Compound; Space group; Method; Remark; Result
S₀.₆₈Ge₀.₁₆Sb₀.₁As₀.₀₆ glass; -; r2SCAN+rVV10; "a learned potential made the glass; this method failed its lab check; its conductivities tend to be low"; "Allen-Feldman thermal conductivity (100 K) 0.140 W/(m K); Allen-Feldman thermal conductivity (150 K) 0.155 W/(m K); Allen-Feldman thermal conductivity (200 K) 0.163 W/(m K); Allen-Feldman thermal conductivity (250 K) 0.168 W/(m K); Allen-Feldman thermal conductivity (400 K) 0.174 W/(m K); Allen-Feldman thermal conductivity (500 K) 0.175 W/(m K)"
monoclinic YZrO₃; C2; DFT (r2SCAN); -; "mean Bader basin volume (Y) 13.0 Å³; mean Bader basin volume (Zr) 13.8 Å³; mean Bader basin volume (O) 14.1 Å³"